Mo1 S2 (P6$_{3}$/mmc) was studied in HSE06+D3, where its total magnetic moment per formula unit equals 0.00 μB.

Al1 Ga1 Na2 Te4 (I$\bar{4}$2m) was studied in r2SCAN, where its net magnetic moment equals 0.00 μB/formula unit.